DFT results

Within r2SCAN, K3AgCl4 (space group R3m) is found to have a mean atomic volume of 30.5 Å³ per atom. Within r2SCAN+rVV10, SrNb2WSe6 (space group P-62m) is found to have a mean atomic volume of 24.3 Å³ per atom.